DFT results

With PBEsol+DMFT, we obtain for 2H-VTe2 in P6_3/mmc, no. 194 a Sommerfeld parameter γ of 21.180 mJ/(mol K²).

With PBEsol+DMFT, we obtain for Ni2Cu in P2/m a Sommerfeld parameter γ of 31.89 mJ/(mol K²).